Simulation summary

PET-OMat-S (machine-learned potential) predicts that AuPdCa₂ (Fm3̄m, cubic) has a unit cell volume of 373.1 Å³, a number of formula units Z of 4 and a volume per atom of 23.32 Å³.
r2SCAN+rVV10 gives AuAgLi₂I₄ (I4̄2m, tetragonal) a unit cell volume (Z = 2) of 523.5 Å³ and a volume per atom of 32.72 Å³.
PBEsol+D3(BJ) gives Rb2LiI3Br6 (C2/m) (remark: doubtful: it relaxed to a cell whose proportions differ from the given one's by over 8%) a unit cell volume of 784.5 Å³, a number of formula units Z of 2 and a volume per atom of 32.69 Å³.
PET-OMat-S+D3(BJ) (machine-learned potential) gives Li₁₂Sb₃As (Pm3̄m, cubic) a unit cell volume of 244.9 Å³, a number of formula units Z of 1 and a volume per atom of 15.31 Å³.
r2SCAN predicts that Au₇Pt₃ (C2/m, monoclinic) has a unit cell volume of 335.8 Å³ and a number of formula units Z of 2.
SCAN gives Ta2WMoSi8 (Cmm2) a unit cell volume of 332.1 Å³ and a number of atoms in the cell of 24.
r2SCAN gives Ag₂RhLa₈ (C2/m, monoclinic) a unit cell volume of 679.8 Å³ and a number of formula units Z of 2.
LDA predicts that hexagonal Ta₂N (P3̄1m, trigonal) has a unit cell volume of 116.4 Å³ and a number of atoms in the cell of 9.
r2SCAN gives NiBe3 (Immm) a unit cell volume (8 atoms) of 66.56 Å³.
PET-OMat-S (machine-learned potential) gives Sr2AgSb (Fm-3m) a unit cell volume (Z = 4) of 509.7 Å³ and a volume per atom of 31.86 Å³.
PBEsol gives GaHg₂AgS₄ (I4̄2m, tetragonal) a unit cell volume (Z = 2) of 370.5 Å³.
PBEsol gives Al₈Ru₄Y (I4/mmm, tetragonal) a unit cell volume of 404.9 Å³ and a number of atoms in the cell of 26.
PBE+D3(BJ) gives BiInSb2Te6 (Cm) a unit cell volume of 633.9 Å³ and a number of atoms in the cell of 20.
r2SCAN+rVV10 gives ThCeO₄ (P3̄m1, trigonal) a unit cell volume (Z = 6) of 499.7 Å³.
r2SCAN predicts that PdTi₃O (I4/mcm, tetragonal) has a unit cell volume (Z = 4) of 273.2 Å³ and a volume per atom of 13.66 Å³.
r2SCAN+U gives TlCoF5 (C2/c) a unit cell volume of 404.3 Å³ and a number of atoms in the cell of 28.
r2SCAN predicts that Ru₂Cr₂Sr₄O₁₁ (I4mm, tetragonal) has a unit cell volume (38 atoms) of 475.4 Å³ and a volume per atom of 12.51 Å³.
PET-OMat-S (machine-learned potential) gives TaNbO5 (C2/m) a unit cell volume (Z = 4) of 400.1 Å³ and a volume per atom of 14.29 Å³.
r2SCAN gives IrRu₃Hf₄ (I4/mmm, tetragonal) a unit cell volume of 271.5 Å³ and a number of atoms in the cell of 16.
PBEsol gives Cu3AgIn4S8 (C2) a unit cell volume of 688.7 Å³ and a number of formula units Z of 2.
PBE gives CdCuF₄ (R3̄, rhombohedral) a unit cell volume (hexagonal axes) of 864.5 Å³ and a number of formula units Z of 9.
r2SCAN gives Rb2KPb2F7 (C2/m) a unit cell volume (24 atoms) of 514.3 Å³.
r2SCAN+rVV10 gives Sn₂Cd₃TeI₄Br₄ (P3̄m1, trigonal) a unit cell volume (Z = 1) of 466.9 Å³ and a volume per atom of 33.35 Å³.
CHGNet 0.3.0 (machine-learned potential) predicts that NiCoGeSi (Pmn2₁, orthorhombic) has a unit cell volume (Z = 2) of 101.5 Å³.
LDA predicts that AgYO₂ (P6₃/mmc, hexagonal) has a unit cell volume of 125.2 Å³, a number of atoms in the cell of 8 and a volume per atom of 15.65 Å³.
PBE gives SiAs₂O₄F₂ (P1̄, triclinic) a unit cell volume (Z = 2) of 331.6 Å³.
r2SCAN predicts that Zr₆As₂O (C2/m, monoclinic) has a unit cell volume of 333.4 Å³, a number of formula units Z of 2 and a volume per atom of 18.52 Å³.
r2SCAN predicts that CoIrTi₆ (I4/mmm, tetragonal) has a unit cell volume (Z = 2) of 250.2 Å³.
PBEsol gives NiRu₂GeSi₂ (P4/mmm, tetragonal) a unit cell volume of 73.82 Å³, a number of atoms in the cell of 6 and a volume per atom of 12.30 Å³.
r2SCAN gives Ti₂GeWN₆ (P2₁/m, monoclinic) a unit cell volume (80 atoms) of 985.6 Å³ and a volume per atom of 12.32 Å³.
r2SCAN gives Fe₂Se₃ (Cc, monoclinic) a unit cell volume (Z = 4) of 488.0 Å³ and a volume per atom of 24.40 Å³.
SevenNet-l3i5 (machine-learned potential) predicts that w-BN (P63mc) has a unit cell volume of 23.86 Å³ and a number of atoms in the cell of 4.